Calculations on Cr1 Hf1 N3 Ti1 (No. 156) with DFT-PBE yield a magnetic moment of 0.00 μB/formula unit. Calculations on As3 Ba4 In1 Te1 (No. 55) with r2SCAN+rVV10 yield a magnetic moment of 0.00 μB/formula unit. With r2SCAN+U+rVV10, we obtain for F4 Fe1 (No. 148) a magnetic moment of 0.00 μB/formula unit. Calculations on Ni1 Ru2 Sc4 Sn1 (No. 166) with DFT-r2SCAN yield a magnetic moment of 0.7 μB/formula unit. With DFT-PBEsol, we obtain for Co5 Mn2 Pt1 (No. 123) (remark: doubtful; another spin order may be lower) a magnetic moment of 4.63 μB/formula unit. Calculations on B6 Nd1 (No. 221) with DFT-PBEsol (remark: other calculations of this phase find no net moment) yield a magnetic moment of 3.48 μB/formula unit. With DFT-r2SCAN, we obtain for Ag3 Ni5 (No. 25) (remark: another spin order may be lower) a magnetic moment of 2.91 μB/formula unit. Calculations on Sr2AsF (P21/c) with DFT-r2SCAN yield a magnetic moment of 0.00 μB/formula unit. Calculations on Al2 Ru1 Si1 (No. 33) with DFT-r2SCAN yield a magnetic moment of 0.00 μB/formula unit. Calculations on ScNbFe4 (F-43m) with r2SCAN+rVV10 yield a magnetic moment of 7.06 μB/formula unit. With DFT-r2SCAN, we obtain for KAuS (Cmcm) a magnetic moment of 0.00 μB/formula unit. Calculations on Zn2SiTe4 (I-4) with DFT-r2SCAN yield a magnetic moment of 0.00 μB/formula unit. With DFT-HSE06, we obtain for Pr2OSe2 (P21/c) (remark: 4f moments left out) a magnetic moment of 0.00 μB/formula unit. Calculations on Au1 Bi2 I3 O2 (No. 67) with r2SCAN+rVV10 yield a magnetic moment of 0.00 μB/formula unit. With DFT-r2SCAN, we obtain for HfZr3O (C2/m) a magnetic moment of 0.00 μB/formula unit. With DFT-r2SCAN, we obtain for Gd2Si4CN6 (P21/c) a magnetic moment of 0.00 μB/formula unit.